According to r²SCAN+rVV10, C2CaN2S2 (C2/m) has a unit-cell volume of 247.8 Å³ and a number of formula units Z of 2. According to OFR2, Mn2Ta3 (R-3m) has a conventional cell volume (hexagonal axes, 15 atoms) of 222.8 Å³. At the MACE-MPA-0 (machine-learned potential) level, Zr5CdPb3 (P63/mcm) shows a volume of the conventional unit cell of 416.3 Å³ and a number of formula units Z of 2. At the r2SCAN meta-GGA level, MgO12Pu3Tl2 (C2/m) shows a unit cell volume of 617.4 Å³, a number of atoms in the cell of 36 and a volume per atom of 17.15 Å³. At the optB88-vdW level, Zr2TiS3Se3 (P3m1) shows a unit-cell volume of 208.3 Å³, a number of atoms in the cell of 9 and a volume per atom of 23.15 Å³. According to DFT (PBEsol), HfMgN2 (R-3m) has a cell volume (hexagonal axes, Z = 3) of 132.5 Å³ and a volume per atom of 11.04 Å³. According to DFT (PBEsol), chalcopyrite N2SiZn has a volume of the unit cell of 163.3 Å³, a number of formula units Z of 4 and a volume per atom of 10.21 Å³. According to r2SCAN meta-GGA, N2OsTc4Ti (P-6m2) has a unit-cell volume (Z = 1) of 94.96 Å³ and a volume per atom of 11.87 Å³. According to SevenNet-l3i5 (machine-learned potential), BCCo2La (I4mm) has a cell volume (10 atoms) of 129.5 Å³. According to SevenNet-0 (machine-learned potential), Bi2Ga4GeSe (I-42m) has a cell volume V (16 atoms) of 464.4 Å³ and a volume per atom of 29.02 Å³. At the SevenNet-l3i5 (machine-learned potential) level, In4AlAs5 (R3m) shows a cell volume (hexagonal axes) of 852.5 Å³ and a number of formula units Z of 3. According to r2SCAN meta-GGA, CdSb4Sm2 (P-4m2) has a volume of the unit cell of 202.6 Å³ and a number of formula units Z of 1.